Calculated properties

We ran r²SCAN on FrF2 (I4/mmm, #139) and found that its density of states effective mass for electrons is 27 m_e, its effective density of states at the conduction band edge at 300 K is 3.5e+21 cm⁻³, its energy difference from the first conduction band to the next with the same spin is 4.74 eV, its effective mass of holes is 13 m_e, its valence-band density-of-states effective mass is 12 m_e and its Nv at 300 K is 1.1e+21 cm⁻³. When Cs4KLiGa2F12 (R-3m, #166) is calculated with r²SCAN, the mean atomic volume is 17.6 Å³/atom. When BaB2TeO6 (R-3, #148) is calculated with r²SCAN, the Ba 5p PDOS per atom integrated over occupied states is 5.9, the barycentre of the filled part of the Ba 5p band referenced to the valence band edge Ev is -11.52 eV, the B 2p PDOS per atom integrated over occupied states is 1.0, the barycentre of the filled part of the B 2p band referenced to the valence band edge Ev is -5.39 eV, the Te 5s PDOS per atom integrated over occupied states is 1.8 and the barycentre of the filled part of the Te 5s band referenced to the valence band edge Ev is -8.81 eV. We ran r²SCAN + SOC on electrons in C6H12CaO14P2 (P-1) and found that its absolute Seebeck coefficient S(T = 600 K) at doping level N = 1e+18 cm⁻³ is -709 μV K⁻¹, its absolute Seebeck coefficient S(T = 600 K) at doping level N = 1e+19 cm⁻³ is -511 μV K⁻¹, its absolute Seebeck coefficient S(T = 600 K) at doping level N = 1e+20 cm⁻³ is -312 μV K⁻¹ and its absolute Seebeck coefficient S(T = 600 K) at doping level N = 1e+21 cm⁻³ is -111 μV K⁻¹. When Ba3SrRe2O9 (P63/m, #176) is calculated with r²SCAN, the computed band gap Eg is 0.22 eV. We ran PET-OMat-S (machine-learned potential) on NaAuCdS2 (P3m1) and found that its lowest optical-branch frequency at the BZ center (negative for an imaginary mode) is 31.22 1/cm. We ran r²SCAN+rVV10 on amorphous Sb41Te32Se27 (remark: a learned potential made the glass) and found that its dens. is 5.644 g/cm³, its elastic modulus is 19.900 GPa, its average coordination number Z is 2.620, its mean bond length ⟨d⟩ is 2.793 Å and its formation energy is -0.093 eV per atom. When FeRhF6 (R-3) (at 300 K) is calculated with r²SCAN+U, the third- to second-order force ratio F3/F2 in percent at classical thermal displacements is 18, the 4ph percentage of the scattering rate of heat-carrying modes is 7 and the coherence contribution to lattice thermal conductivity in percent is 3.